DFT-r2SCAN gives Ba2Pd6GaSb (R-3m) an energy above the hull (EAH) of 64 meV per atom, a cohesive energy Ec of 4.07 eV/atom, a density of states at the Fermi energy of 0.16 per eV per atom, an unrenormalised electronic heat capacity coefficient of 3.9 mJ/(mol K²), a ρ of 7.83 g cm⁻³ and an E_form (SOC) of -0.658 eV/atom.

DFT-r2SCAN predicts that TiCu₃Zn (Cmcm, no. 63) has an energy above the hull (EAH) of 22 meV per atom, a cohesive energy Ec of 3.70 eV/atom, a density of states at the Fermi energy of 0.28 per eV per atom, an unrenormalised electronic heat capacity coefficient of 3.35 mJ/(mol K²) and a ρ of 7.91 g cm⁻³.

DFT-r2SCAN gives Mg₃Pd₂Ga₂ (R3̄m, no. 166) an energy above the hull (EAH) of 1 meV per atom, a cohesive energy Ec of 3.26 eV/atom, a density of states at the Fermi energy of 0.24 per eV per atom, an unrenormalised electronic heat capacity coefficient of 3.92 mJ/(mol K²) and a ρ of 5.92 g cm⁻³.

DFT-r2SCAN predicts that Sc₄BiSbSe₂ (P2/m, no. 10) has an energy above the hull (EAH) of 47 meV per atom, a cohesive energy Ec of 4.62 eV/atom, a density of states at the Fermi energy of 0.50 per eV per atom, an unrenormalised electronic heat capacity coefficient of 9.44 mJ/(mol K²), a ρ of 5.98 g cm⁻³ and an E_form (SOC) of -1.365 eV/atom.

DFT-r2SCAN predicts that Pt₃InO₆ (Cmmm, no. 65) has an energy above the hull (EAH) of 81 meV per atom, a cohesive energy Ec of 4.53 eV/atom, a density of states at the Fermi energy of 0.27 per eV per atom, an unrenormalised electronic heat capacity coefficient of 6.3 mJ/(mol K²), a ρ of 11.12 g cm⁻³ and an E_form (SOC) of -0.889 eV/atom.

DFT-r2SCAN gives CuHg₂Pt₂O₆ (C2/m, no. 12) an energy above the hull (EAH) of 101 meV per atom, a cohesive energy Ec of 3.52 eV/atom, a density of states at the Fermi energy of 0.09 per eV per atom, an unrenormalised electronic heat capacity coefficient of 2.3 mJ/(mol K²), a ρ of 9.14 g cm⁻³ and an E_form (SOC) of -0.506 eV/atom.

r²SCAN+rVV10 predicts that Ho₆MnTe₂ (P6̄2m, no. 189) has an energy above the hull (EAH) of 0.0 meV per atom, a density of states at the Fermi energy of 0.48 per eV per atom, an unrenormalised electronic heat capacity coefficient of 10.17 mJ/(mol K²), a ρ of 9.10 g cm⁻³, a total magnetic moment without the 4f contribution of 0.78 μB per formula unit and an E_form (SOC) of -0.731 eV/atom.

DFT-r2SCAN predicts that Ru2Zn2Ge (P4/mbm) has an energy above the hull (EAH) of 96 meV per atom, a cohesive energy Ec of 3.99 eV/atom, a density of states at the Fermi energy of 0.54 per eV per atom, an unrenormalised electronic heat capacity coefficient of 6.40 mJ/(mol K²) and a ρ of 8.99 g cm⁻³.

DFT-r2SCAN gives Zr₄VSe₈ (C2/m, no. 12) an energy above the hull (EAH) of 0.0 meV per atom, a cohesive energy Ec of 5.18 eV/atom, a density of states at the Fermi energy of 0.37 per eV per atom, an unrenormalised electronic heat capacity coefficient of 11.4 mJ/(mol K²) and a ρ of 5.67 g cm⁻³.

DFT-r2SCAN predicts that MgGa (C2/m) has an energy above the hull (EAH) of 53 meV per atom, a cohesive energy Ec of 2.40 eV/atom, a density of states at the Fermi energy of 0.32 per eV per atom, an unrenormalised electronic heat capacity coefficient of 1.52 mJ/(mol K²) and a ρ of 4.16 g cm⁻³.

r²SCAN+U gives Ba₆UO₈ (Fm3̄m, no. 225) an energy above the hull (EAH) of 17 meV per atom, a density of states at the Fermi energy of 0.15 per eV per atom, an unrenormalised electronic heat capacity coefficient of 5.1 mJ/(mol K²), a ρ of 6.02 g cm⁻³ and a Fermi-level density of states g(EF) in the presence of SOC of 0.15 per eV per atom.

r²SCAN+rVV10 gives K3CeU3Se8 (R-3m) an energy above the hull (EAH) of 17 meV per atom, a cohesive energy Ec of 4.83 eV/atom, a density of states at the Fermi energy of 0.32 per eV per atom, an unrenormalised electronic heat capacity coefficient of 11.2 mJ/(mol K²) and a ρ of 5.57 g cm⁻³.

DFT-r2SCAN gives Heusler Fe₂TiGa an energy above the hull (EAH) of 103 meV per atom, a cohesive energy Ec of 4.40 eV/atom, a density of states at the Fermi energy of 1.41 per eV per atom, an unrenormalised electronic heat capacity coefficient of 13.28 mJ/(mol K²) and a ρ of 7.19 g cm⁻³.

r²SCAN+rVV10 predicts that InGe6Te8 (R-3) has an energy above the hull (EAH) of 107 meV per atom, a cohesive energy Ec of 3.16 eV/atom, a density of states at the Fermi energy of 0.50 per eV per atom, an unrenormalised electronic heat capacity coefficient of 17.5 mJ/(mol K²), a ρ of 5.71 g cm⁻³ and an E_form (SOC) of -0.025 eV/atom.

r²SCAN+U gives Ce₄ReBr₅ (C2/m, no. 12) an energy above the hull (EAH) of 0.0 meV per atom, a density of states at the Fermi energy of 0.34 per eV per atom, an unrenormalised electronic heat capacity coefficient of 8.1 mJ/(mol K²), a ρ of 5.48 g cm⁻³ and a Fermi-level density of states g(EF) in the presence of SOC of 0.39 per eV per atom.

DFT-r2SCAN gives ordered Ba₁.₅Sr₀.₅Mg (P4mm, no. 99) an energy above the hull (EAH) of 22 meV per atom, a cohesive energy Ec of 1.93 eV/atom, a density of states at the Fermi energy of 0.78 per eV per atom, an unrenormalised electronic heat capacity coefficient of 5.52 mJ/(mol K²) and a ρ of 3.10 g cm⁻³.

DFT-r2SCAN gives TiV5W4 (P4/mmm) an energy above the hull (EAH) of 31 meV per atom, a cohesive energy Ec of 6.03 eV/atom, a density of states at the Fermi energy of 0.98 per eV per atom, an unrenormalised electronic heat capacity coefficient of 23.0 mJ/(mol K²), a ρ of 11.77 g cm⁻³ and an E_form (SOC) of -0.029 eV/atom.

DFT-r2SCAN gives Zr3AlS (Cmcm) an energy above the hull (EAH) of 5 meV per atom, a cohesive energy Ec of 5.71 eV/atom, a density of states at the Fermi energy of 0.62 per eV per atom, an unrenormalised electronic heat capacity coefficient of 7.30 mJ/(mol K²) and a ρ of 5.48 g cm⁻³.

DFT-r2SCAN gives Ti₅NbIn₄ (P4/mmm, no. 123) an energy above the hull (EAH) of 72 meV per atom, a cohesive energy Ec of 4.12 eV/atom, a density of states at the Fermi energy of 0.59 per eV per atom, an unrenormalised electronic heat capacity coefficient of 13.8 mJ/(mol K²) and a ρ of 6.93 g cm⁻³.

r²SCAN+rVV10 predicts that NbAsSe3 (Pnma) has an energy above the hull (EAH) of 97 meV per atom, a cohesive energy Ec of 4.14 eV/atom, a density of states at the Fermi energy of 0.33 per eV per atom, an unrenormalised electronic heat capacity coefficient of 3.95 mJ/(mol K²) and a ρ of 5.38 g cm⁻³.

DFT-r2SCAN gives Ca3Ir8B6 (Fmmm) an energy above the hull (EAH) of 0.0 meV per atom, a cohesive energy Ec of 6.61 eV/atom, a density of states at the Fermi energy of 0.19 per eV per atom, an unrenormalised electronic heat capacity coefficient of 7.5 mJ/(mol K²), a ρ of 12.37 g cm⁻³ and an E_form (SOC) of -0.683 eV/atom.

DFT-r2SCAN gives Ni2RhCu2 (C2/m) an energy above the hull (EAH) of 62 meV per atom, a cohesive energy Ec of 4.45 eV/atom, a density of states at the Fermi energy of 0.96 per eV per atom, an unrenormalised electronic heat capacity coefficient of 11.35 mJ/(mol K²) and a ρ of 9.91 g cm⁻³.

r²SCAN+rVV10 gives TaMoSb (P4/nmm) an energy above the hull (EAH) of 106 meV per atom, a cohesive energy Ec of 5.80 eV/atom, a density of states at the Fermi energy of 0.56 per eV per atom, an unrenormalised electronic heat capacity coefficient of 3.96 mJ/(mol K²), a ρ of 11.17 g cm⁻³ and an E_form (SOC) of -0.090 eV/atom.

DFT-r2SCAN gives Ho₅Tl₃ (I4/mcm, no. 140) (remark: 4f levels left out) an energy above the hull (EAH) of 29 meV per atom, a density of states at the Fermi energy of 0.48 per eV per atom, an unrenormalised electronic heat capacity coefficient of 9.12 mJ/(mol K²), a ρ of 10.58 g cm⁻³ and an E_form (SOC) of -0.461 eV/atom.